Simulation summary

When PuMoB$_4$ [Pbam] is calculated with DFT-r2SCAN, the ⟨q$_{Bader}$⟩(Pu) is 1.51 e, the ⟨q$_{Bader}$⟩(Mo) is 0.79 e and the ⟨q$_{Bader}$⟩(B) is -0.57 e.
When YMnS$_3$ [Pnma] (at T = 300 K) is calculated with DFT-r2SCAN, the median mean free path of heat carriers is 12 nm, the κ-weighted median phonon speed is 2.5 km s⁻¹ and the median τ$_{ph}$ (heat carriers) is 4.1 ps.
When CaPbO2S [P4mm] is calculated with DFT-PBEsol, the minimum optical phonon frequency ω$_{min}$ at the Γ point (imaginary modes negative) is 94.14 cm-1.
When I4/m Hf$_5$Te$_4$(110) covered by P6$_3$/mmc Hf(10$\bar{1}$1) is calculated with r2SCAN+rVV10, the work of separation is 2.07 J m-2, the shortest nearest-neighbor distance across the interface is 2.75 Å and the ΔΦ (Hf relative to Hf$_5$Te$_4$) is 0.658 eV.